First-principles data

crystal & symmetry & case & experiment & method & calculated band gap [eV] \\
\hline
V$_{3}$N & P6$_{3}$22 & - & V3N (phase not stated): band gap = 0 eV (metallic, no gap) & WC & 0.00 \\
Pu$_{3}$CsF$_{10}$ & Cm & - & - & r2SCAN & 0.88 \\
Ge7S5SeTe & R3m & - & - & HSE06 & 0.50 \\
Ru$_{2}$SrBa$_{3}$O$_{9}$ & C2/c & - & - & HSE06 & 2.81 \\
Co3B & Pnma & (100) surface, 10.2 Å film & bulk Co3B (Pnma): band gap = 0 eV (a metal, no gap) & PBEsol & 0.00 \\
PbSnCo & Ima2 & - & - & HSE06 & 0.00 \\
CdS & R3m & - & CdS (P63mc): band gap = 2.42 eV (bulk) & HSE06 & 2.20 \\
Rb₂CaPbF₆ & Fm3̄m & - & - & HSE06 & 6.26 \\